Calculated properties

CdBeO2 [P-421m] by r²SCAN => formation energy per atom -2.1 eV per atom
orthorhombic Hf4O [Fdd2, orthorhombic] by MACE-MPA-0 (machine-learned potential) => formation energy per atom -1.2 eV per atom
Na2In3Bi3 [P3m1] by GGA-PBEsol => formation energy per atom -0.1 eV per atom
cubic Cr3Pt [Pm-3m, cubic] by SevenNet-l3i5 (machine-learned potential) => formation energy per atom 0.0 eV per atom